Calculated properties

## BiMg2O2(PO4) (Pnma), electron self-trapping
r2SCAN results
polaron binding energy: 0.45 eV
Ec − Et: 1.67 eV
structural distortion energy ΔE_dist: 1.22 eV
hopping barrier: 0.12 eV

## Zn2FeRh3O8 (R-3m)
r2SCAN + SOC results
μ_orb of Rh (spins ∥ [110]): 0.011 μ_B

## Ca2Pd3Ga4Sn (P-4m2)
r2SCAN results
product of resistivity and electron mean free path along the least favourable axis: 39.5 ×10⁻¹⁶ Ω m²

## NaReH2Cl8 (P-1)
r2SCAN+rVV10 results
Re NQCC (absolute value): 897 MHz
highest pure quadrupole resonance frequency of rhenium: 265 MHz
electric field gradient Vzz at H: 2.25 ×10²¹ V/m²
η of the EFG at H: 0.02
H NQCC (absolute value): 0.155 MHz
highest pure quadrupole resonance frequency of hydrogen: 0.117 MHz

## SrGa2Si2O8 (P2_1/c)
r2SCAN results
specific heat at constant volume at 298 K: 0.535 J/(g K)

## C4Cl6Ge2O4Ru (P2_1/c), at 2 GPa
HSEsol results
theoretical minimum direct energy gap: 4.367 eV

## BiSb3O2S4 (Cm)
r2SCAN results
mass per unit volume: 5.532 g/cc
mean nearest-neighbour distance: 2.344 Å
unit-cell parameter a: 16.01 Å
unit-cell parameter b: 3.806 Å
c-axis length: 7.303 Å
∠(a, c) of the conventional cell: 97.77 deg

## In2MoO4(TeO3)2 (P2_1/c)
r2SCAN+rVV10 shifted to the HSE06 gap results
principal refractive index at 589 nm (62° from a): 2.14
n (E ∥ b, λ = 589 nm): 2.27
refractive index (589 nm, 20° from c): 2.31

## Pb3PuO6 (R-3)
r2SCAN+U results
E above hull: 115 meV/atom
mass per unit volume: 9.27 g/cc

## Sc3RhZn2 (Cmmm)
r2SCAN results
remark: metallic, and in good metals electrons carry most of the heat
K/μ: 1.96
longitudinal wave speed cL: 5.38 km/s
transverse sound velocity: 2.96 km/s
mean acoustic wave velocity: 3.30 km/s
Debye temp.: 376 K
κph,min: 0.92 W/mK

## Sr6Ca7H26 (C2/m)
HSE06 results
theoretical lowest direct bandgap: 3.04 eV

## beta-Si3N4 (P63/m), interstitial N, in the growth that favours it most
r2SCAN with HSE06 band edges results
formation energy at the VBM for charge state -3: 15.81 eV